Simulation summary

Calculations on CdZn2TeSe2 (Cc) with HSE06, with r2SCAN's spin-orbit correction yield a calculated cell absorber E$_{g}$ of 1.73 eV.
Calculations on tetragonal Al$_{2}$GeTe (I$\bar{4}$2d) with HSE06, with r2SCAN's spin-orbit correction yield a calculated cell absorber E$_{g}$ of 1.47 eV.
Calculations on trigonal Zn$_{2}$Ga$_{2}$Al$_{2}$As$_{4}$SeS (P3m1) (light: 638, lifetime: 1, gap: HSE06, bands: semilocal) with HSE06, with r2SCAN's spin-orbit correction yield a calculated cell absorber E$_{g}$ of 1.86 eV.
With G₀W₀@r2SCAN, with r2SCAN's spin-orbit correction, we obtain for LiBaSr2Sc2GaAs2O5 (I-4m2) (light: sun, lifetime: 1, gap: G0W0, bands: semilocal) a calculated cell absorber E$_{g}$ of 2.05 eV.